| compound | space group | case | functional | remark | result |
|---|---|---|---|---|---|
| CeTb<sub>3</sub>N<sub>4</sub> | P2/c, No. 13 | - | hybrid DFT (HSE06) | 4f levels left out | calculated electronic band gap 0.0 eV |
| Ba<sub>2</sub>FeAuN | P4/mmm, No. 123 | - | DFT (PBEsol) | - | minimum optical phonon frequency ω<sub>min</sub> at the Γ point (imaginary modes negative) 32.65 cm^-1 |
| InAlP<sub>2</sub> | P-4m2, No. 115 | bands: r2scan, direction: fastest, kelvin: 300, field: 100, length: 50 | Monte Carlo on r2SCAN's valleys | - | μ<sub>e</sub> along the field (Monte Carlo) 340 cm²/Vs |
| Ga<sub>5</sub>N<sub>2</sub>Sb<sub>3</sub> | R3m, No. 160 | - | DFT (r2SCAN) | - | mass density 5.747 g cm⁻³; average nearest-neighbor distance 2.264 Å; lattice parameter a 3.910 Å; c-axis length 48.57 Å; mean Sb-site bond distance (CN = 4) 2.567 Å |